Computed values

r2SCAN predicts that VSiO₂ [R3̄m] has a formation energy of -1.82 eV per atom.
r²SCAN+rVV10 gives RbIn₂GaI₈ [P3̄] a nearest neighbours (In–I) of 2.72 Å, a nearest neighbours (Ga–I) of 3.20 Å and a nearest neighbours (Rb–I) of 4.29 Å.